TbNiAl2 (Cmcm), (010) surface plane / RPBE / adsorption energy of intact N2 (RPBE) -0.70 eV